Calculations on Ni4Nb3 (space group I4/mmm) with DFT (PBEsol) yield a unit-cell volume of 189.4 Å³ and a number of atoms in the cell of 14.